Simulation summary

PrHo3S6 [P21/m], at 600 K
functional: r²SCAN
cubic-to-harmonic force ratio in percent at classical thermal displacements: 24
Γ_4ph as a percentage of Γ_total for heat-carrying phonons: 8
coherence contribution to lattice thermal conductivity in percent: 14

Ag₂CdSiSe₂S₂ [Fmm2, no. 42], T = 300 K
functional: r²SCAN
cubic-to-harmonic force ratio in percent at classical thermal displacements: 22
Γ_4ph as a percentage of Γ_total for heat-carrying phonons: 31
coherence contribution to lattice thermal conductivity in percent: 21

SrZn₂O₃ [Immm, no. 71], T = 300 K
functional: r²SCAN
cubic-to-harmonic force ratio in percent at classical thermal displacements: 20
Γ_4ph as a percentage of Γ_total for heat-carrying phonons: 10
coherence contribution to lattice thermal conductivity in percent: 10

MgRh₂IrO₆ [R3, no. 146], T = 300 K
functional: r²SCAN
cubic-to-harmonic force ratio in percent at classical thermal displacements: 14
Γ_4ph as a percentage of Γ_total for heat-carrying phonons: 3
coherence contribution to lattice thermal conductivity in percent: 1

GaMoO3 [C2/c], at 300 K
functional: r²SCAN+U
cubic-to-harmonic force ratio in percent at classical thermal displacements: 16
Γ_4ph as a percentage of Γ_total for heat-carrying phonons: 10
coherence contribution to lattice thermal conductivity in percent: 3

CoP₂O₆ (cobalt(II) metaphosphate) [C2/c, no. 15], T = 600 K
functional: r²SCAN+U
cubic-to-harmonic force ratio in percent at classical thermal displacements: 19

MgCr₂Te₄ [Fd3̄m, no. 227], T = 300 K
functional: r²SCAN+rVV10
cubic-to-harmonic force ratio in percent at classical thermal displacements: 18
Γ_4ph as a percentage of Γ_total for heat-carrying phonons: 7
coherence contribution to lattice thermal conductivity in percent: 2

Sr₂MnZrS₅ [Cmc2₁, no. 36], T = 600 K
functional: r²SCAN
cubic-to-harmonic force ratio in percent at classical thermal displacements: 27
Γ_4ph as a percentage of Γ_total for heat-carrying phonons: 20
coherence contribution to lattice thermal conductivity in percent: 35

rhombohedral dibismuth tritelluride [R3̄m, no. 166], T = 300 K
functional: r²SCAN+rVV10
cubic-to-harmonic force ratio in percent at classical thermal displacements: 21
Γ_4ph as a percentage of Γ_total for heat-carrying phonons: 9
coherence contribution to lattice thermal conductivity in percent: 5

Sr₂PdHfO₆ [P2₁/c, no. 14], T = 600 K
functional: r²SCAN
cubic-to-harmonic force ratio in percent at classical thermal displacements: 21
Γ_4ph as a percentage of Γ_total for heat-carrying phonons: 17
coherence contribution to lattice thermal conductivity in percent: 31

PdSeO₃ (palladium(II) selenite) [Pnma, no. 62], T = 300 K
functional: r²SCAN
cubic-to-harmonic force ratio in percent at classical thermal displacements: 16
Γ_4ph as a percentage of Γ_total for heat-carrying phonons: 14
coherence contribution to lattice thermal conductivity in percent: 4

BaSbAsO₆ [P312, no. 149], T = 600 K
functional: r²SCAN
cubic-to-harmonic force ratio in percent at classical thermal displacements: 17
Γ_4ph as a percentage of Γ_total for heat-carrying phonons: 10
coherence contribution to lattice thermal conductivity in percent: 7